DFT results

With r²SCAN+U+rVV10, we obtain for F2NiTe (R-3m) a plasma energy of 6.43 eV, an rms electron group velocity at EF of 10.7 ×10⁵ m/s, a ρλ of 15.9 ×10⁻¹⁶ Ω m², a maximum plasma frequency of 7.88 eV, a resistivity × MFP along the best axis of 10.6 ×10⁻¹⁶ Ω m² and a spin polarization of the current of 0.0 %.
Calculations on intermetallic VRhPdCu (P4mm) with DFT-r2SCAN yield a plasma energy of 2.10 eV, an rms electron group velocity at EF of 2.92 ×10⁵ m/s, a ρλ of 40.9 ×10⁻¹⁶ Ω m², a minimum plasma frequency of 2.09 eV, a maximum plasma frequency of 2.10 eV and a resistivity × MFP along the best axis of 37.8 ×10⁻¹⁶ Ω m².
Calculations on intermetallic GdNi3 (R-3m) with DFT-r2SCAN yield a plasma energy of 2.74 eV, an rms electron group velocity at EF of 2.43 ×10⁵ m/s, a ρλ of 17.5 ×10⁻¹⁶ Ω m², a minimum plasma frequency of 2.46 eV, a maximum plasma frequency of 2.87 eV and a resistivity × MFP along the best axis of 16.8 ×10⁻¹⁶ Ω m².
Calculations on intermetallic Y4Ni3Pd (Pmm2) with DFT-r2SCAN yield a plasma energy of 4.13 eV, an rms electron group velocity at EF of 4.44 ×10⁵ m/s, a ρλ of 13.5 ×10⁻¹⁶ Ω m², a minimum plasma frequency of 2.89 eV, a maximum plasma frequency of 4.95 eV and a resistivity × MFP along the best axis of 9.59 ×10⁻¹⁶ Ω m².
With r²SCAN+rVV10, we obtain for the gold indium telluride Au2InTe4 (I4_1/amd) a plasma energy of 3.14 eV, an rms electron group velocity at EF of 5.92 ×10⁵ m/s, a ρλ of 30.1 ×10⁻¹⁶ Ω m², a minimum plasma frequency of 1.28 eV, a maximum plasma frequency of 3.73 eV and a resistivity × MFP along the best axis of 21.0 ×10⁻¹⁶ Ω m².
With DFT-r2SCAN, we obtain for the silver bismuth plutonium oxide AgBi2PuO8 (C2/m) a plasma energy of 0.60 eV, an rms electron group velocity at EF of 1.79 ×10⁵ m/s, a ρλ of 260 ×10⁻¹⁶ Ω m², a minimum plasma frequency of 0.40 eV, a maximum plasma frequency of 0.72 eV and a resistivity × MFP along the best axis of 188 ×10⁻¹⁶ Ω m².
With DFT-r2SCAN, we obtain for KHf4CN4 (R-3m) a plasma energy of 3.35 eV, an rms electron group velocity at EF of 7.71 ×10⁵ m/s, a ρλ of 33.9 ×10⁻¹⁶ Ω m², a minimum plasma frequency of 0.23 eV, a maximum plasma frequency of 4.10 eV and a resistivity × MFP along the best axis of 22.6 ×10⁻¹⁶ Ω m².
Calculations on the scandium hafnium copper germanide ScHf2Cu4Ge4 (Immm) with DFT-r2SCAN yield a plasma energy of 3.50 eV, an rms electron group velocity at EF of 5.05 ×10⁵ m/s, a ρλ of 21.7 ×10⁻¹⁶ Ω m², a minimum plasma frequency of 2.74 eV, a maximum plasma frequency of 4.15 eV and a resistivity × MFP along the best axis of 14.3 ×10⁻¹⁶ Ω m².
Calculations on Au3BiSi (Pmn2_1) with DFT-r2SCAN yield a plasma energy of 3.93 eV, an rms electron group velocity at EF of 7.89 ×10⁵ m/s, a ρλ of 26.8 ×10⁻¹⁶ Ω m², a minimum plasma frequency of 3.49 eV, a maximum plasma frequency of 4.69 eV and a resistivity × MFP along the best axis of 19.7 ×10⁻¹⁶ Ω m².
Calculations on the strontium yttrium sulfide Sr2YS3 (P-3m1) with DFT-r2SCAN yield a plasma energy of 3.23 eV, an rms electron group velocity at EF of 6.50 ×10⁵ m/s, a ρλ of 31.2 ×10⁻¹⁶ Ω m², a minimum plasma frequency of 1.53 eV, a maximum plasma frequency of 3.81 eV and a resistivity × MFP along the best axis of 22.5 ×10⁻¹⁶ Ω m².
Calculations on intermetallic LaAg8In3 (P3m1) with DFT-r2SCAN yield a plasma energy of 3.46 eV, an rms electron group velocity at EF of 5.89 ×10⁵ m/s, a ρλ of 27.5 ×10⁻¹⁶ Ω m², a minimum plasma frequency of 3.42 eV, a maximum plasma frequency of 3.53 eV and a resistivity × MFP along the best axis of 27.3 ×10⁻¹⁶ Ω m².
With DFT-r2SCAN, we obtain for SeSiY2 (I4_1/amd) a plasma energy of 1.82 eV, an rms electron group velocity at EF of 4.91 ×10⁵ m/s, a ρλ of 76.0 ×10⁻¹⁶ Ω m², a minimum plasma frequency of 1.79 eV, a maximum plasma frequency of 1.89 eV and a resistivity × MFP along the best axis of 70.9 ×10⁻¹⁶ Ω m².
With DFT-r2SCAN, we obtain for the barium rhodium tin germanide BaRhSn2Ge (I4mm) a plasma energy of 3.64 eV, an rms electron group velocity at EF of 5.22 ×10⁵ m/s, a ρλ of 21.6 ×10⁻¹⁶ Ω m², a minimum plasma frequency of 3.35 eV, a maximum plasma frequency of 4.16 eV and a resistivity × MFP along the best axis of 16.6 ×10⁻¹⁶ Ω m².
With DFT-r2SCAN, we obtain for the strontium palladium arsenide SrPd2As2 (I4/mmm) a plasma energy of 3.78 eV, an rms electron group velocity at EF of 5.38 ×10⁵ m/s, a ρλ of 20.8 ×10⁻¹⁶ Ω m², a minimum plasma frequency of 2.29 eV, a maximum plasma frequency of 4.34 eV and a resistivity × MFP along the best axis of 16.2 ×10⁻¹⁶ Ω m².
Calculations on La8RuRh5 (I-4) with DFT-r2SCAN yield a plasma energy of 1.96 eV, an rms electron group velocity at EF of 2.87 ×10⁵ m/s, a ρλ of 41.0 ×10⁻¹⁶ Ω m², a minimum plasma frequency of 1.95 eV, a maximum plasma frequency of 1.97 eV and a resistivity × MFP along the best axis of 40.3 ×10⁻¹⁶ Ω m².
With r²SCAN+rVV10, we obtain for the copper tin antimonide CuSnSb2 (I-42d) a plasma energy of 4.24 eV, an rms electron group velocity at EF of 6.11 ×10⁵ m/s, a ρλ of 18.6 ×10⁻¹⁶ Ω m², a minimum plasma frequency of 4.22 eV, a maximum plasma frequency of 4.29 eV and a resistivity × MFP along the best axis of 18.6 ×10⁻¹⁶ Ω m².
Calculations on intermetallic Pd6AgSn (P4/mmm) with DFT-r2SCAN yield a plasma energy of 5.09 eV, an rms electron group velocity at EF of 4.72 ×10⁵ m/s, a ρλ of 10.1 ×10⁻¹⁶ Ω m², a minimum plasma frequency of 4.98 eV, a maximum plasma frequency of 5.32 eV and a resistivity × MFP along the best axis of 8.90 ×10⁻¹⁶ Ω m².
Calculations on intermetallic SrAl (Cmcm) with DFT-r2SCAN yield a plasma energy of 2.99 eV, an rms electron group velocity at EF of 3.97 ×10⁵ m/s, a ρλ of 23.4 ×10⁻¹⁶ Ω m², a minimum plasma frequency of 2.34 eV, a maximum plasma frequency of 3.60 eV and a resistivity × MFP along the best axis of 16.2 ×10⁻¹⁶ Ω m².
With DFT-r2SCAN, we obtain for intermetallic NbFeCoIr (Pmmm) a plasma energy of 4.48 eV, an rms electron group velocity at EF of 4.04 ×10⁵ m/s, a ρλ of 11.3 ×10⁻¹⁶ Ω m², a minimum plasma frequency of 4.25 eV, a maximum plasma frequency of 4.80 eV and a resistivity × MFP along the best axis of 9.71 ×10⁻¹⁶ Ω m².
With DFT-r2SCAN, we obtain for intermetallic La2Cu5Al5 (Pmmm) a plasma energy of 4.37 eV, an rms electron group velocity at EF of 6.13 ×10⁵ m/s, a ρλ of 16.5 ×10⁻¹⁶ Ω m², a minimum plasma frequency of 4.07 eV, a maximum plasma frequency of 4.54 eV and a resistivity × MFP along the best axis of 15.2 ×10⁻¹⁶ Ω m².
With DFT-r2SCAN, we obtain for intermetallic Ca3Au2In9 (Immm) a plasma energy of 3.98 eV, an rms electron group velocity at EF of 7.30 ×10⁵ m/s, a ρλ of 24.0 ×10⁻¹⁶ Ω m², a minimum plasma frequency of 3.57 eV, a maximum plasma frequency of 4.47 eV and a resistivity × MFP along the best axis of 19.5 ×10⁻¹⁶ Ω m².
With DFT-r2SCAN, we obtain for intermetallic Pr5Sn3 (I4/mcm) a plasma energy of 1.93 eV, an rms electron group velocity at EF of 2.35 ×10⁵ m/s, a ρλ of 37.7 ×10⁻¹⁶ Ω m², a minimum plasma frequency of 1.36 eV, a maximum plasma frequency of 2.73 eV and a resistivity × MFP along the best axis of 22.1 ×10⁻¹⁶ Ω m².
With DFT-r2SCAN, we obtain for BBr2Cl3Sc4 (C2/m) a plasma energy of 2.08 eV, an rms electron group velocity at EF of 3.00 ×10⁵ m/s, a ρλ of 36.8 ×10⁻¹⁶ Ω m², a minimum plasma frequency of 0.63 eV, a maximum plasma frequency of 3.40 eV and a resistivity × MFP along the best axis of 13.9 ×10⁻¹⁶ Ω m².
Calculations on the hafnium zirconium silicide HfZr5Si4 (P4/m) with DFT-r2SCAN yield a plasma energy of 3.39 eV, an rms electron group velocity at EF of 3.36 ×10⁵ m/s, a ρλ of 15.0 ×10⁻¹⁶ Ω m², a minimum plasma frequency of 3.16 eV, a maximum plasma frequency of 3.82 eV and a resistivity × MFP along the best axis of 11.8 ×10⁻¹⁶ Ω m².